{"compound": "HgCd₃S₃Te", "space_group": "No. 160", "method": "mTASK", "electron effective mass m* [mₑ]": 0.14}
{"compound": "NiCu₅", "space_group": "No. 8", "method": "r²SCAN", "ε1 at 633 nm": -13, "imaginary part of the dielectric constant at a wavelength of 633 nm": 16}